| formula | space group | case | lab value | theory | result |
|---|---|---|---|---|---|
| MgErNaCl6 | C2, monoclinic | - | - | r2SCAN+rVV10 | density 3.05 g/cc; ΔE vs. competing phases 13 meV atom⁻¹ |
| NiF4 (nickel tetrafluoride) | Cmce, orthorhombic | nonmagnetic calculation | - | r2SCAN+U | density 4.07 g/cc; density of states at the Fermi level 0.525 per eV per atom |
| MgF2·5H2O | C2/c, monoclinic | - | - | r2SCAN+D3 | density 1.62 g/cc; ΔE vs. competing phases 32 meV atom⁻¹ |
| KCaF3 | Pm-3m | - | KCaF3 (Pnma): density 2.67 g/cm³ (single crystal, laser host, lightly Yb-doped) | DFT (PBEsol) | density 2.649 g/cc; mean distance to the closest neighbouring atom 2.384 Å; unit cell dimension a 4.403 Å; average distance from the Ca site to its 6 nearest neighbors 2.201 Å |
| KP4N7 | Pnma, orthorhombic | - | - | r2SCAN meta-GGA | density 3.07 g/cc; cohesive energy (E_coh) 4.64 eV/atom |
| BiVO4 (bismuth vanadate) | Pmn2_1, orthorhombic | - | BiVO4 (pucherite, Pbcn): density 6.69 g/cm³ | r2SCAN meta-GGA | density 5.84 g/cc; cohesive energy (E_coh) 5.10 eV/atom |
| Ca2TlNaS4 | Cmmm, orthorhombic | - | - | r2SCAN+rVV10 | density 4.03 g/cc; ΔE vs. competing phases 17 meV atom⁻¹; cohesive energy (E_coh) 4.10 eV/atom |
| TcLi2Cl6 | R-3, rhombohedral | - | - | r2SCAN+rVV10 | density 2.84 g/cc; ΔE vs. competing phases -41 meV atom⁻¹; cohesive energy (E_coh) 3.54 eV/atom |